First-principles data

Crystal	Symmetry	Method	Pressure coefficient of the highest zone-center phonon frequency [cm⁻¹ per GPa]	Mode Grüneisen parameter of the highest-frequency zone-center phonon	Raman pressure coefficient ∂ω/∂p (highest-frequency Raman line) [cm⁻¹ per GPa]	Lowest mode Grüneisen parameter among Γ-point phonons above 50 cm⁻¹	Bulk modulus under hydrostatic pressure [GPa]	Highest zone-centre vibrational wavenumber excluding the longitudinal-optical (LO) shift [cm⁻¹]
ReAlGe	P4/nmm	r2SCAN	2.79	1.36	2.79	1.31	205	422